Simulation summary

tetragonal Co₂NiPd in I4̄m2 | PET-OMat-S (machine-learned potential) | heat of formation: 0.05 eV atom⁻¹
Mg3Zn11 in P-6m2 | DFT-r2SCAN | net magnetization: 0.00 Bohr magnetons per atom
tetragonal K₂O₁₂P₄Sr in I4̄ | DFT-r2SCAN | B/G: 1.22 | longitudinal sound velocity vL: 4.60 km s⁻¹ | S-wave velocity VS: 2.88 km s⁻¹ | average speed of sound: 3.17 km s⁻¹ | Debye temp.: 384 K | κL,min: 0.95 W/m·K
orthorhombic C₃Ca₂ in Pnnm | DFT-r2SCAN | conduction-band effective mass: 0.71 m₀
Mn2VSbO6 in P21/c | r²SCAN+U | hole eff. mass (b direction): 7.3 m₀ | hole mass 18° off the bc-plane normal: 21 m₀ | mh at 18° to [001]: 27 m₀
monoclinic CrF₈V in P2₁ | r²SCAN+U+rVV10 | theoretical direct gap Eg^dir: 1.45 eV
shcherbinaite (O₅V₂), at 600 K | r²SCAN+rVV10 | median velocity of phonons carrying heat along the worst-conducting direction: 2.1 km s⁻¹ | median lifetime of heat-carrying phonons along the direction of lowest thermal conductivity: 1.1 ps
orthorhombic RhS₃TlU in Cmcm | DFT-r2SCAN | U-projected spin moment magnitude from a calculation with spin-orbit coupling: 1.35 μ_B
Li3Ce3USe8 in R-3m | r²SCAN+rVV10 | Vzz(Li): 0.025 ×10²¹ V/m² | Li-site field-gradient asymmetry parameter: 0.25 | size of the Li NMR quadrupolar coupling CQ: 0.024 MHz | highest-frequency Li NQR line: 0.012 MHz
monoclinic F₆InPdRb in C2 | r²SCAN shifted to the HSE06 gap | refractive index (589 nm, 34° from c): 1.43 | refractive index at 589 nm for light polarized at 39° to a: 1.50 | refractive index for 589 nm light polarised parallel to the b-axis: 1.51
CaZrNb2O8 in I-4m2, +1.5% shear strain between [110] and [001] | DFT-HSE06 | theoretical minimum vertical band gap: 4.821 eV | median optical excitation energy: 9.709 eV | strain energy: -0.004 meV atom⁻¹ | stress in shear: 0.310 GPa
tetragonal In₂Se₂Te in I4₁md, nitrogen atom occupying a selenium lattice site, in the growth that favours it most | r²SCAN+rVV10 with HSE06 band edges | formation energy for EF in the middle of the band gap: 2.85 eV
tetragonal CeGa₆Ni(102) surface in P4/mmm, Ga termination above 2 Ga | DFT-r2SCAN | perpendicular relaxation of the outermost gallium atoms away from the slab's central plane: -0.41 Å
AgCu3 in Pmmn | DFT-r2SCAN | heat of formation: 0.05 eV atom⁻¹
tetragonal Ti₂YZr₂ in P4/mbm | DFT-r2SCAN | mean atoms-in-molecules (AIM) basin volume for Y: 18.7 Å³ | mean atoms-in-molecules (AIM) basin volume for Zr: 24.8 Å³ | mean atoms-in-molecules (AIM) basin volume for Ti: 22.9 Å³
orthorhombic HKSn in Ama2, -3% biaxial strain in the (001) plane | DFT-HSE06 (remark: doubtful: the cells may differ in a second way, such as a distortion that only some of them made, so their differences needn't come from the stated change) | theoretical E_gap: 1.40 eV
Ti₅Si₃ on top of AlGaAs₂(110) | r²SCAN with HSE06 band edges (remark: this method failed a lab check: a barrier's change between two contacts on one III–V crystal; this method failed a lab check: a barrier's change between two nitrides or other such compounds on Si or Ge) | φBn: 0.68 eV | φBp: 1.06 eV
marcasite LiO2 in Pnnm, at 300 K | DFT-r2SCAN | lattice thermal conductivity: 5.2 W/m·K | lattice thermal conductivity κ_pure of isotopically pure material: 5.3 W/m·K | lattice thermal conductivity at a crystallite size of 100 nm: 4.4 W/m·K | lattice thermal diffusivity (D_lat): 1.5 mm²/s | volumetric heat capacity at constant volume: 3.53 MJ/(m³ K) | heat-capacity-weighted relative anharmonic linewidth (% of phonon frequency): 5.8
film of Cu(001) on Ti-ended Ti₂SC(0001) | r²SCAN+rVV10 | work of interfacial separation per unit area: 4.00 J/m² | work of adhesion (limited to the metal's work of cohesion): 4.00 J/m² | contact angle (CA): 11 degrees | film–substrate separation: 2.25 Å
orthorhombic S₂SeY₂ in Immm, at 300 K | r²SCAN+rVV10 | median mean free path Λ of thermal energy carriers: 31 nm | median vg of heat-carrying phonons: 2.5 km s⁻¹ | median lifetime of the phonons responsible for heat conduction: 14 ps
Cu2CdSnTe3Se in Cm, (010) surface, ending in CdSnTeSe over Cu, from the bulk band edges | r²SCAN+rVV10 | conduction band minimum below the vacuum level: 4.93 eV
tetragonal NiPd₃S₄ in P4₂/m | DFT-r2SCAN | static dielectric constant κ: 20.7
tetragonal Na₄O₅Se in I4 | HSE06+BSE | Eb (lowest direct exciton): 2.324 eV | lowest bright exciton energy: 2.575 eV
full-Heusler Co₂GaZr in Fm3̄m | DFT-r2SCAN | elastic-constant Debye temperature TD: 428.6 K
Ca2NiAsO6 in P21/m | r²SCAN+U | electron occupation of the 2p subshell per oxygen atom: 5.1 | O 2p-band center vs. VBM (occupied states): -2.23 eV
Sc4CoAu in C2/c | DFT-r2SCAN (remark: metallic, and in good metals electrons carry most of the heat) | B/G: 3.46 | longitudinal sound velocity vL: 4.26 km s⁻¹ | S-wave velocity VS: 1.95 km s⁻¹ | average speed of sound: 2.19 km s⁻¹ | Debye temp.: 239 K | κL,min: 0.61 W/m·K
orthorhombic Sr₂Ge(100) grown on cubic Si(100) | r²SCAN+rVV10 | shortest nearest-neighbour distance across the interface: 2.36 Å | interface dipole (ID): -2.39 eV
monoclinic Au₇CaIn₂Si₂ in C2/m | DFT-r2SCAN | ⟨q_Bader⟩(Ca): 1.51 e | ⟨q_Bader⟩(Au): -0.73 e | ⟨q_Bader⟩(In): 0.75 e | ⟨q_Bader⟩(Si): 1.03 e
orthorhombic NNb₃Ni in Cmcm | DFT-r2SCAN | Js: 0.056 T | spin polarization ratio at the Fermi level: -1 %
Na2TlPO4 in I-42m, (100) surface, 11.2 Å film | PBEsol+D3(BJ) | conduction band minimum below the vacuum level: 2.97 eV
hexagonal Al₂CoSc₆ in P6̄2m | DFT-r2SCAN | bulk modulus B0: 74 GPa
Mn2CoPdNi4 in Pmmm, Ru substituting for Co, 1 in 4 | DFT-r2SCAN | density of states within about 0.4 eV of the Fermi energy: 0.698 states/eV per atom | near-EF spin polarization: -23.88 % | net spin magnetisation per cell: 46.36 μ_B | highest spin moment of any atom: 3.737 μ_B